Computed values

formula  symmetry  system  theory  remark  result
tetragonal MgCdZn2S4  I-42m, #121  -  the study of doping limits (r2SCAN, against HSE06's band edges)  -  n-type doping limit below the conduction band minimum -0.08 eV; E_F − E_V at the p-type doping limit 0.08 eV; larger of the n-type and p-type doping limits 0.08 eV
YMg4Zn  Pmma  -  r2SCAN meta-GGA  -  volume 22.7 Å^3/atom
orthorhombic Na2SrHgSb2  Pmc21, #26  Sb-121 Moessbauer spectrometry  r2SCAN+rVV10  -  average Mössbauer isomer shift (IS) referenced to InSb 0.63 mm/s
tetragonal PdPtCu  I4mm, #107  -  r2SCAN meta-GGA  -  real dielectric function ε_1(633 nm) -15; ε″(633 nm) 19
triclinic C26H18Br4CuN4O2  P-1, #2  -  r2SCAN+rVV10  -  hull distance 270 meV/atom; cohesive energy per atom 5.13 eV atom⁻¹; crystal density 2.14 g/cm3
pyrite-type PtO2  -  -  r2SCAN meta-GGA  -  V_zz at the O nucleus -21.6 ×10²¹ V/m²; EFG asymmetry (O) 0.00; magnitude of C_Q(O) 13.4 MHz; highest O NQR frequency 4.01 MHz
monoclinic SrLa7Cr4Ru4O24  Pm, #6  -  r2SCAN meta-GGA  -  shear modulus μ 72 GPa; Young's modulus 190 GPa
monoclinic AgCu2HS2O10  C2/m, #12  -  HSE06 hybrid DFT  -  calculated energy gap 1.45 eV
Hf2Si(211) [I4/mcm] on CaS(100) [Fm-3m], fit 2  -  -  r2SCAN+rVV10  this method failed a lab check: work of separation  separation work 1.01 J m-2
Nb3Te4(10-10) [P63/m] on TiN(100) [Fm-3m]  -  -  r2SCAN+rVV10  -  separation work 1.27 J m-2; shortest interfacial contact distance 2.18 Å; V_CPD 0.833 eV
AlGeO3  P-31m  -  GGA-PBEsol  -  ΔH_f -2.32 eV atom⁻¹
Nb(110) on HfSi(210) (FeB structure)  -  -  r2SCAN+rVV10  this method failed its lab check  ideal work of separation (W_sep) 3.87 J m-2; min(W_sep, 2γ_metal) 3.87 J m-2; contact angle 56 degrees
cubic La12Ir6Sn  Im-3, #204  -  r2SCAN meta-GGA  -  average QTAIM atomic volume of La 27.6 Å^3; average QTAIM atomic volume of Ir 29.4 Å^3; average QTAIM atomic volume of Sn 52.0 Å^3
rhombohedral Hf2Ru3Sb2(01-15) surface  R3m, #160  Sb termination above Ru and Hf, from the bulk band edges  HSE06 hybrid DFT  -  surface electron affinity 2.95 eV
triclinic Na2AuInCl6  P1, #1  -  r2SCAN+rVV10  -  hull distance 53 meV/atom; cohesive energy per atom 3.12 eV atom⁻¹; crystal density 3.79 g/cm3; formation energy with SOC -1.455 eV atom⁻¹
orthorhombic CoRhPt2  Cmmm, #65  -  r2SCAN meta-GGA  -  nearest-neighbour Co–Rh distance 2.69 Å; smallest platinum–platinum separation d_min 2.69 Å
tetragonal NaAu2O4  I41/a, #88  -  r2SCAN meta-GGA  -  ΔH_f -0.53 eV atom⁻¹
YIr4Ge6  I-42m  -  r2SCAN meta-GGA  -  ε_2^inter(0.5 eV) 15; ε_2^inter(0.75 eV) 11; ε_2^inter(1 eV) 11; ε_2^inter(1.25 eV) 10; ε_2^inter(1.5 eV) 9.1; ε_2^inter(2 eV) 12
Si0.64C0.29O0.07 glass (2.610 g/cm3)  -  -  r2SCAN+rVV10  a learned potential made the glass; this method failed its lab check; its conductivities tend to be low  thermal conductivity at 100 K from Allen-Feldman theory 0.428 W/(m K); thermal conductivity at 150 K from Allen-Feldman theory 0.624 W/(m K); thermal conductivity at 200 K from Allen-Feldman theory 0.750 W/(m K); thermal conductivity at 250 K from Allen-Feldman theory 0.832 W/(m K); thermal conductivity at 400 K from Allen-Feldman theory 0.949 W/(m K); thermal conductivity at 500 K from Allen-Feldman theory 0.983 W/(m K)
tetragonal V5W4Mn  P4/mmm, #123  -  r2SCAN meta-GGA  -  partial DOS of V 3d states at E_F per eV and V atom 0.63; partial DOS of W 5d states at E_F per eV and W atom 0.45; partial DOS of Mn 3d states at E_F per eV and Mn atom 0.39
triclinic CsHg2InCl8  P-1, #2  -  r2SCAN+rVV10  -  volume 29.0 Å^3/atom
tetragonal Zr2NbSi2  P4/mbm, #127  neutral Va_Zr defect, 30 atoms per supercell, pure elements as reference  HSE06 hybrid DFT  doubtful: it includes the strain energy of another functional's geometry  formation enthalpy 5.26 eV
monoclinic Cs2Mg2Te3  C2/m, #12  -  r2SCAN+rVV10  -  electron effective mass for density of states calculations 0.27 m0; effective DOS N_c (T = 300 K) 3.5e+18 per cm³; energy offset of the second conduction band from the first 0.56 eV; hole mass 1.4 m0; valence-band density-of-states effective mass 2.3 m0; 300 K effective density of valence-band states N_V 8.9e+19 per cm³
La3AuGeS7  P63  -  r2SCAN meta-GGA  -  hull distance 0.0 meV/atom; cohesive energy per atom 5.07 eV atom⁻¹; crystal density 5.39 g/cm3; formation energy with SOC -1.756 eV atom⁻¹